DFT results

With DFT-r2SCAN, we obtain for Rb2SCl4IBr (space group I4mm) a unit cell volume (18 atoms) of 552.5 Å³.
With DFT (LDA), we obtain for In2O3 (space group R-3) a unit cell volume (hexagonal axes) of 390.0 Å³ and a number of formula units Z of 6.
With DFT-PBE, we obtain for zinc-blende AlP a unit cell volume (Z = 4) of 166.9 Å³.
With r2SCAN+D3(BJ), we obtain for cinnabar HgTe a unit cell volume of 187.5 Å³ and a number of formula units Z of 3.